formula & space group & system & functional & remark & result \\
\hline
hexagonal Pd$_{2}$Si(11$\bar{2}$1)/trigonal GaPO$_{4}$(10$\bar{1}$0) & - & - & r²SCAN+rVV10 with HSE06 band edges & this method failed a lab check: a barrier's change between two metals on one substrate & n-type SBH 0.802 eV; p-type SBH 5.91 eV \\
FrLa3F10 & Fm-3m & - & r²SCAN shifted to the HSE06 gap & - & photon energy hν at the 10 per micron onset of direct absorption 9.28 eV; direct contribution to the absorption coefficient at 589 nm 0.00 per μm; ideal solar conversion efficiency of a 0.5 micron thick PV cell without phonon-assisted absorption 0.0 % \\
BaLaCuO4 & I4mm & - & r²SCAN and HSE06 & signs depend on the cell's orientation & piezoelectric matrix element e$_{15}$ (stress-charge form) 0.48 C/m2; piezoelectric matrix element e$_{31}$ (stress-charge form) 0.13 C/m2; piezoelectric matrix element e$_{33}$ (stress-charge form) 1.98 C/m2 \\
lanthanum zirconium sulfide La$_{2}$ZrS$_{5}$ & Pnma & at 300 K & r²SCAN & - & cubic anharmonic force as a percentage of the harmonic force at classical thermal displacements 15; percentage share of four-phonon interactions in the scattering of heat-conducting phonons 8; coherence contribution to lattice thermal conductivity in percent 13 \\